Calculated properties

Fe2Co5Ni5 [C2/m, No. 12] by EAM (force field) → volume of the unit cell (24 atoms) 266.6 Å³, volume per atom 11.11 Å³
Hg3MgS2Se2 [Cmm2, No. 35] by GGA-PBEsol → volume of the unit cell 420.9 Å³, number of formula units Z 2, volume per atom 26.31 Å³
L12 AgPt3 [Pm-3m, No. 221] by SevenNet-l3i5 (machine-learned potential) → volume of the unit cell (4 atoms) 64.39 Å³
SrGaF5 [Immm] by PET-MAD-S 1.6 (machine-learned potential) → volume of the unit cell 221.3 Å³, number of formula units Z 2
KY3H4F6 [Fm-3m, No. 225] by HSE → volume of the unit cell 1502 Å³, number of formula units Z 8
Ni(NH3)2Br2 [Imm2, No. 44] by r2SCAN+rVV10 → volume of the unit cell 245.5 Å³, number of atoms in the cell 22
LaAl3N4 [P3121] by r²SCAN → volume of the unit cell 296.2 Å³, number of formula units Z 3
Ni3Sn2Bi2 [C2/m, No. 12] by LDA → volume of the unit cell 258.7 Å³, number of atoms in the cell 14, volume per atom 18.48 Å³
PuBr3·6H2O [P2/c, No. 13] by r2SCAN+rVV10 → volume of the unit cell 542.5 Å³, number of atoms in the cell 44, volume per atom 12.33 Å³
Ba2MnCo3Sb4 [C222, No. 21] by r²SCAN (remark: doubtful: it relaxed to a cell whose proportions differ from the given one's by over 8%) → volume of the unit cell 495.4 Å³, number of formula units Z 2, volume per atom 24.77 Å³
TbReB4 [Pbam, No. 55] by r²SCAN → volume of the unit cell 249.4 Å³, number of formula units Z 4, volume per atom 10.39 Å³
Mg(ClO2)2 [C2/m, No. 12] by r2SCAN+rVV10 → volume of the unit cell 190.5 Å³, number of atoms in the cell 14, volume per atom 13.61 Å³
Ca7B2 [P63/m, No. 176] by r²SCAN → volume of the unit cell 634.0 Å³, number of atoms in the cell 18, volume per atom 35.22 Å³
NdAlGe [I41md, No. 109] by r²SCAN → volume of the unit cell (Z = 4) 267.0 Å³, volume per atom 22.25 Å³
NdTiTaO6 [Pc] by r2SCANh → volume of the unit cell 221.4 Å³, number of atoms in the cell 18
W6Fe2Co4B [Fd-3m, No. 227] by GGA-PBE → volume of the unit cell 1304 Å³, number of formula units Z 8, volume per atom 12.54 Å³